orthorhombic EuAg2SiS4 [I222, no. 23] by r2SCAN -> hull distance 0.0 meV atom⁻¹, cohesion energy 4.05 eV atom⁻¹, density ρ 5.03 g/cm3
hexagonal Nb4VN5 [P-6m2, no. 187], neutral H_i defect, 40-atom host supercell by r2SCAN -> greatest distance moved by any host atom 0.044 Å
orthorhombic Ca2HfSe4 [Pbam, no. 55] by r2SCAN+rVV10 -> Hf–Se nearest-neighbor distance 2.64 Å, Ca–Se nearest-neighbor distance 2.89 Å
orthorhombic CaPt3O6 [Cmmm, no. 65], T = 300 K by r2SCAN -> upper cut-off frequency enclosing 50% of the integrated spectral thermal conductivity κ(ω) for 100 nm grains 109 cm-1, upper cut-off frequency enclosing 90% of the integrated spectral thermal conductivity κ(ω) for 100 nm grains 228 cm-1
FeSi-type RuSi [P213], interstitial Li by the study of a defect (r2SCAN, against HSE06's band edges) -> defect formation energy for a midgap Fermi level, minimized over the allowed atomic chemical potentials 3.02 eV, ΔE_f of the interstitial (E_F at mid-gap, μ of the pure element) 2.70 eV
tetragonal ordered CuI0.5Br0.5 [I-42d, no. 122] by r2SCAN+rVV10 -> hull distance 44 meV atom⁻¹, cohesion energy 3.03 eV atom⁻¹, density ρ 5.68 g/cm3, formation energy with SOC -0.221 eV atom⁻¹
C15H13Cl2NOS [P-1] by r2SCAN+rVV10 -> average net Bader charge per C atom 0.12 e, average net Bader charge per H atom 0.05 e, average net Bader charge per O atom -1.19 e, average net Bader charge per N atom -1.28 e, average net Bader charge per S atom 0.38 e, average net Bader charge per Cl atom -0.19 e
trigonal Mn2AlO6 [P-31m, no. 162] by r2SCAN+U -> unscreened free-electron (Drude) plasma energy 1.28 eV, minimum unscreened ħω_p over polarizations 1.11 eV, energy of the lowest-lying plasmon 9.31 eV, solar-weighted absorptance of an optically thick sample 76 %, VLT (10 nm film) 77 %, hyperbolic window width 0.00 eV
cubic BaIr4Bi12 [Im-3, no. 204] by r2SCAN+rVV10 -> reflectance at 450 nm 59 %, reflectance at 550 nm 59 %, reflectance at 633 nm 59 %, reflectance at 650 nm 58 %
δ-NbNi3, [010], [100] shear strain component = +2.25% by r2SCAN -> mean nearest-neighbour distance 2.503 Å, smallest first-neighbour distance of nickel 2.492 Å, maximum first-shell Ni–neighbour separation r_max 2.688 Å
trigonal KNaPuCl6 [P-31c, no. 163] by r2SCAN+rVV10 -> m_e* (DOS) 17 m0, N_C (300 K) 1.8e+21 cm⁻³, E(next same-spin CB) − E(lowest CB) 0.00 eV, exchange splitting between the conduction band minima of the two spin channels 1.02 eV, hole effective mass m_h* 9.9 m0, density-of-states mass m_d* for holes 4.5 m0
β-Ga2O3/β-AlIn0.5Ga0.5O3 heterojunction, (001) orientation, at the in-plane lattice constant of β-Ga2O3 by a dielectric-dependent hybrid + spin-orbit coupling -> CBO (β-AlIn0.5Ga0.5O3 relative to β-Ga2O3) 0.167 eV, computed E_g(β-Ga2O3) 5.04 eV, computed E_g(β-AlIn0.5Ga0.5O3) 5.14 eV
tetragonal La3NiIn11 [P4/mmm, no. 123] by r2SCAN -> real part ε_1 of the complex permittivity for 633 nm light -16, imaginary part of the dielectric constant at a wavelength of 633 nm 26
orthorhombic Sr2MnSbSe5 [Cmc21, no. 36] by r2SCAN+rVV10 -> C11 75.5 GPa, C12 29.3 GPa, C13 37.8 GPa, C22 62.7 GPa, C23 32.1 GPa, C33 57.3 GPa
Ca5Si7 [P-62m] by r2SCAN -> L* 68, CIELAB red-green coordinate a* 0.00, CIE b* -6, C*_ab 6
monoclinic La2BiO5 [C2, no. 5] by r2SCAN -> computed E_gap 1.30 eV